{"compound": "trigonal BaO₆PPd", "space_group": "P312", "method": "r2SCAN", "density [g/cm³]": 5.060, "mean distance to the nearest neighbour [Å]": 1.840, "lattice constant a [Å]": 4.933, "lattice constant c [Å]": 5.773, "mean distance from the P site to its 6 nearest neighbours [Å]": 1.703}